{"compound": "epsilon-NTi2", "space_group": "P4_2/mnm, no. 136", "method": "DFT (PBEsol)", "unit cell volume [Å³]": 72.26, "number of atoms in the cell": 6, "volume per atom [Å³]": 12.04}
{"compound": "AgCuFr2Se4Ti", "space_group": "C222, no. 21", "method": "HISS+SOC", "unit cell volume [Å³]": 550.6, "number of atoms in the cell": 18}
{"compound": "CsRb2At3", "space_group": "P-3m1", "method": "r2SCAN meta-GGA", "unit cell volume (Z = 1) [Å³]": 342.8}
{"compound": "ordered Mg0.75Cd0.25", "space_group": "P6_3/mmc, no. 194", "method": "r2SCAN+D3", "unit cell volume (8 atoms) [Å³]": 166.2}